Computed values

[r²SCAN+rVV10] triclinic AsTeSe2 (space group P1, no. 1): magnetic moment = 0.00 μB/formula unit
[DFT-PBEsol] hexagonal Sm3IrIn5 (space group P-62m, no. 189) (remark: 4f moments left out): magnetic moment = 0.00 μB/formula unit
[DFT (r2SCAN)] rock-salt HfC (space group Fm-3m): magnetic moment = 0.00 μB/formula unit
[DFT-PBEsol] tetragonal ScNb2Al4 (space group I4/mmm, no. 139): magnetic moment = 0.00 μB/formula unit
[DFT-PBEsol] hexagonal BaLa4Al3Si7 (space group P-6m2, no. 187): magnetic moment = 0.00 μB/formula unit
[DFT (r2SCAN)] cubic FeBe4Al (space group F-43m, no. 216): magnetic moment = 0.00 μB/formula unit
[r²SCAN+rVV10] ZnGa2S4 (space group P21/m): magnetic moment = 0.00 μB/formula unit
[LDA+SOC] tetragonal VTl2F4 (space group I4/mmm, no. 139) (remark: other calculations of this phase find no net moment): magnetic moment = 2.72 μB/formula unit
[DFT (r2SCAN)] Ni3N (space group Pm-3m) (remark: the magnetic order is undecided): magnetic moment = 0.00 μB/formula unit
[LAK] orthorhombic VPbO4 (space group Cmmm, no. 65) (remark: not the ground state): magnetic moment = 0.99 μB/formula unit
[DFT (r2SCAN)] MgZn12 (space group C2/m): magnetic moment = 0.00 μB/formula unit
[DFT (r2SCAN)] orthorhombic AgNiHfF7 (space group Cmcm, no. 63) (remark: another spin order may be lower): magnetic moment = 2.0 μB/formula unit
[r²SCAN0] orthorhombic MoBr3 (space group Pmmn, no. 59) (remark: in its own antiferromagnetic order): magnetic moment = 0.00 μB/formula unit
[DFT (r2SCAN)] Na2InTi(PO4)3 (space group Cc): magnetic moment = 0.00 μB/formula unit
[DFT (r2SCAN)] orthorhombic TiBeSi (space group Pnma, no. 62): magnetic moment = 0.00 μB/formula unit
[DFT (r2SCAN)] orthorhombic CdSnSCl2 (space group Cmcm, no. 63): magnetic moment = 0.00 μB/formula unit
[vdW-DF-cx] rhombohedral HfSeS (space group R3m, no. 160): magnetic moment = 0.00 μB/formula unit
[DFT (r2SCAN)] monoclinic LaCuSe2 (space group P2_1/c, no. 14): magnetic moment = 0.00 μB/formula unit
[hybrid DFT (HSE06)] CaMgV4O10 (space group Amm2) (remark: another spin order may be lower): magnetic moment = 4.0 μB/formula unit
[AM05] monoclinic Zr2VN3 (space group C2/m, no. 12) (remark: another spin order may be lower): magnetic moment = 1.35 μB/formula unit
[HSE06+D3] orthorhombic TmGaS3 (space group Ama2, no. 40) (remark: 4f moments left out): magnetic moment = 0.00 μB/formula unit
[hybrid DFT (HSE06)] CdI2-type CoBr2 (remark: other calculations of this phase find no net moment): magnetic moment = 3.0 μB/formula unit
[optB86b-vdW] monoclinic Pb3(BO3)2 (space group C2/m, no. 12): magnetic moment = 0.00 μB/formula unit
[DFT (r2SCAN)] monoclinic Gd3Si2O6Cl5 (space group C2/m, no. 12) (remark: the magnetic order is undecided): magnetic moment = 0.00 μB/formula unit